First-principles data

Crystal; Space group; Functional; Remark; Result
orthorhombic Sr(ClO2)2; No. 68; r2SCAN+rVV10; -; "average Bader volume per Sr atom 16.5 Å3; average Bader volume per Cl atom 17.1 Å3; average Bader volume per O atom 14.2 Å3"
non-crystalline SbTeS (atomic ratio Sb:Te:S = 16:57:27); -; r2SCAN with HSE06's shift; a learned potential made the glass; n(1550 nm) 4.134